Calculated properties

Calculations on the strontium calcium lanthanum selenide SrCa2LaSe4 in P2/m, monoclinic with r2SCAN+rVV10 yield a ΔE_hull of 46 meV atom⁻¹, a cohesive energy of the solid of 4.96 eV/atom, a density of states at the Fermi level of 0.27 per eV per atom, a bare Sommerfeld coefficient of 5.12 mJ/(mol K²) and a mass per unit volume of 4.73 g/cm3.

Calculations on Mo2WVSe5Te3 in Pm, monoclinic with PBEsol+DMFT yield an electronic specific heat coefficient C_el/T of 10.42 mJ/(mol K²).

With GGA-PBEsol, we obtain for Te5Se in P1, triclinic an average linear CTE at 300 K of 14.97 ppm/K, a Grüneisen γ(300 K) of 1.062, a heat capacity at 300 K under constant pressure of 148.98 J/(mol K) and a standard entropy at 298.15 K of 286.14 J/(mol K).

Calculations on intermetallic Pd3Au7 in C2/m, monoclinic with r2SCAN meta-GGA yield a ΔE_hull of 5 meV atom⁻¹, a cohesive energy of the solid of 3.72 eV/atom, a density of states at the Fermi level of 0.29 per eV per atom, a bare Sommerfeld coefficient of 6.8 mJ/(mol K²), a mass per unit volume of 16.9 g/cm3 and an E_form (SOC) of -0.103 eV/atom.

With r2SCAN meta-GGA, we obtain for intermetallic La2NiRu in Amm2, orthorhombic a ΔE_hull of 62 meV atom⁻¹, a cohesive energy of the solid of 4.93 eV/atom, a density of states at the Fermi level of 0.41 per eV per atom, a bare Sommerfeld coefficient of 3.88 mJ/(mol K²) and a mass per unit volume of 7.86 g/cm3.

With r2SCAN+rVV10, we obtain for a-Se67Sb33 a vibrational entropy (300 K) of 5.42 k_B per atom and a vibrational zero-point energy of 21.8 meV atom⁻¹.

With r2SCAN meta-GGA, we obtain for Y3AgGeS7 in P63, hexagonal a vibrational entropy at 50 K of 36 J/(mol K), a vibrational entropy at 100 K of 118 J/(mol K), a vibrational entropy at 200 K of 263 J/(mol K), a vibrational entropy at 298 K of 366 J/(mol K), a vibrational entropy at 600 K of 565 J/(mol K) and a vibrational entropy at 1000 K of 716 J/(mol K).

With r2SCAN+rVV10, we obtain for a-Si0.68H0.32 (mass density 1.842 g cm⁻³) (remark: a learned potential made the glass; the alloy has partly unmixed) a vibrational entropy (300 K) of 1.98 k_B per atom and a vibrational zero-point energy of 106 meV atom⁻¹.

Calculations on AgBF4 in Pnma, orthorhombic with r2SCAN meta-GGA yield a vibrational entropy at 50 K of 29.4 J/(mol K), a vibrational entropy at 100 K of 68.4 J/(mol K), a vibrational entropy at 200 K of 123.0 J/(mol K), a vibrational entropy at 298 K of 163.2 J/(mol K), a vibrational entropy at 600 K of 248.4 J/(mol K) and a vibrational entropy at 1000 K of 319.2 J/(mol K).

Calculations on Cs2ZnBr4 in Pnma with r2SCAN+rVV10 yield a constant-volume heat capacity at 50 K of 113.4 J/(mol K), a constant-volume heat capacity at 100 K of 148.4 J/(mol K), a constant-volume heat capacity at 200 K of 166.6 J/(mol K), a constant-volume heat capacity at 298 K of 170.8 J/(mol K), a constant-volume heat capacity at 600 K of 173.6 J/(mol K) and a constant-volume heat capacity at 1000 K of 174.3 J/(mol K).

With PBEsol+DMFT, we obtain for Cr2FeN in P63/mmc an electronic specific heat coefficient C_el/T of 14.516 mJ/(mol K²).

Calculations on the titanium tantalum nitride Ti3TaN4 in Pm-3m, cubic with r2SCAN meta-GGA yield a vibrational entropy at 50 K of 6.4 J/(mol K), a vibrational entropy at 100 K of 33.6 J/(mol K), a vibrational entropy at 200 K of 95.2 J/(mol K), a vibrational entropy at 298 K of 148.8 J/(mol K), a vibrational entropy at 600 K of 268.0 J/(mol K) and a vibrational entropy at 1000 K of 365.6 J/(mol K).

With r2SCAN meta-GGA, we obtain for intermetallic Li3AlBi2 in Ibam, orthorhombic a vibrational entropy at 50 K of 40.8 J/(mol K), a vibrational entropy at 100 K of 90.6 J/(mol K), a vibrational entropy at 200 K of 168.0 J/(mol K), a vibrational entropy at 298 K of 221.4 J/(mol K), a vibrational entropy at 600 K of 321.6 J/(mol K) and a vibrational entropy at 1000 K of 397.2 J/(mol K).

Calculations on tetragonal Ba2YCu3O6 in P4/mmm with r2SCAN meta-GGA yield a vibrational entropy at 50 K of 28 J/(mol K), a vibrational entropy at 100 K of 95 J/(mol K), a vibrational entropy at 200 K of 220 J/(mol K), a vibrational entropy at 298 K of 314 J/(mol K), a vibrational entropy at 600 K of 505 J/(mol K) and a vibrational entropy at 1000 K of 654 J/(mol K).

With r2SCAN meta-GGA, we obtain for intermetallic La2Pd3Al2 in Cmcm, orthorhombic a ΔE_hull of 3 meV atom⁻¹, a cohesive energy of the solid of 4.79 eV/atom, a density of states at the Fermi level of 0.52 per eV per atom, a bare Sommerfeld coefficient of 8.54 mJ/(mol K²) and a mass per unit volume of 7.22 g/cm3.

Calculations on La2Mg3Ge3 in Pnma with PET-MAD, harmonic, on a structure that the potential relaxed and DFT didn't yield a first phononic band gap edge ratio from a machine-learned interatomic potential (upper/lower, 1 when there is no gap) of 1.08, a zero-point energy from a machine-learned potential of 29.1 meV atom⁻¹ and a vibrational entropy at 298 K by a learned potential of 282.4 J/(mol K).